{"formula": "CaIr2P2", "sg": "P3221", "xc": "r2SCAN+rVV10", "volumetric mass density [g/cm³]": 9.14, "decomposition energy ΔE_d (compound minus competing phases) [meV/atom]": -18, "cohesive energy [eV/atom]": 5.88}
{"formula": "MnIn(PO4)2", "sg": "C2/m, no. 12", "xc": "r2SCAN+U", "volumetric mass density [g/cm³]": 4.34, "decomposition energy ΔE_d (compound minus competing phases) [meV/atom]": 7}